Calculated properties

DFT (r2SCAN) gives BiInNi2Ti2 (I-42d, No. 122) a max. polar LO freq. of 274 1/cm.

DFT (r2SCAN) predicts that YPS (Pnma, No. 62) has a max. polar LO freq. of 393 1/cm.

DFT (r2SCAN) predicts that Cs2Mo3O12Te (P63, No. 173) has a max. polar LO freq. of 947 1/cm.

DFT (r2SCAN) gives Sr3B2O6 (Pnnm, No. 58) a max. polar LO freq. of 1342 1/cm.

r²SCAN and r²SCAN+rVV10 predicts that AgCuAl2Te4 (I-42m) has a max. polar LO freq. of 356 1/cm.

DFT (r2SCAN) gives AgNa2As (Cmcm, No. 63) a max. polar LO freq. of 255 1/cm.

r²SCAN and r²SCAN+rVV10 predicts that Hg2MgSe2S (Cmc21, No. 36) has a max. polar LO freq. of 377 1/cm.

DFT (r2SCAN) predicts that SrB4O6F2 (P-1, No. 2) has a max. polar LO freq. of 1515 1/cm.

DFT (r2SCAN) predicts that VCa2O4Cl (Pbcm, No. 57) has a max. polar LO freq. of 938 1/cm.

DFT (r2SCAN) gives Al2Sr5F16 (Ccce, No. 68) (remark: has imaginary modes) a max. polar LO freq. of 685 1/cm.

DFT (r2SCAN) predicts that AlCuTeSe (Cc, No. 9) has a max. polar LO freq. of 363 1/cm.

DFT (r2SCAN) gives InMg2BiO6 (R3, No. 146) a max. polar LO freq. of 647 1/cm.

DFT (r2SCAN) predicts that MoN2 (P-6m2, No. 187) has a max. polar LO freq. of 763 1/cm.

r²SCAN and r²SCAN+rVV10 predicts that YLaSe3 (Pnma, No. 62) has a max. polar LO freq. of 237 1/cm.

r²SCAN+U and HSE06 predicts that MgW2O6 (Pmn21) has a max. polar LO freq. of 866 1/cm.

DFT (r2SCAN) predicts that TaTeO5 (P1) has a max. polar LO freq. of 948 1/cm.

r²SCAN and HSE06 gives Fe2Sr2OSe2F2 (I4/mmm, No. 139) a max. polar LO freq. of 494 1/cm.

r²SCAN and r²SCAN+rVV10 gives In2Mg2Te5 (P-3m1, No. 164) a max. polar LO freq. of 235 1/cm.

DFT (r2SCAN) gives Cu4P3Se4 (P-1, No. 2) a max. polar LO freq. of 457 1/cm.

r²SCAN and r²SCAN+rVV10 gives Sn2Bi2Se5 (P-3m1, No. 164) a max. polar LO freq. of 174 1/cm.

DFT (r2SCAN) predicts that La2SiO4CN2 (P21/c, No. 14) has a max. polar LO freq. of 2098 1/cm.

DFT (r2SCAN) gives WSr2N3 (P-1, No. 2) a max. polar LO freq. of 912 1/cm.

DFT (r2SCAN) predicts that V2AgTlO6 (C2/c, No. 15) has a max. polar LO freq. of 961 1/cm.

r²SCAN and r²SCAN+rVV10 predicts that AlGaZnTe4 (I-4, No. 82) has a max. polar LO freq. of 334 1/cm.